Calculated properties

At the r²SCAN level, SrTi2Ir2 (space group I4/mmm) shows a Fermi-level density of states g(E$_{F}$) in the presence of SOC of 0.77 per eV per atom.
According to r²SCAN, Er2Mo3O10(SeO3)2·H2O (space group P21/m) has a B/G of 1.97, a longitudinal sound velocity of 5.07 km s⁻¹, a transverse sound velocity of 2.79 km s⁻¹, a Debye sound velocity v$_{D}$ of 3.11 km s⁻¹, a Θ$_{D}$ of 395 K and a minimum lattice thermal conductivity of 1.1 W/(m K).